First-principles data

At the r2SCAN+U level, Fe1 Mg1 O12 P4 [C2/c] (at a temperature of 600 K) shows a lattice thermal conductivity in 100 nm grains of 1.4 W/(m K) and an isochoric heat capacity of 2.92 MJ/(m³ K).